At the PBEsol+DMFT level, AuNi in P4/nmm shows a Sommerfeld coefficient of 17.374 mJ/(mol K²). According to r2SCAN+rVV10, amorphous B46H29C15N10 at 2.484 g/cm³ (remark: a learned potential made the glass; the glass is under strong stress) has a vibrational entropy S_vib at 300 K of 0.583 k_B per atom and a ZPE of 193 meV/atom.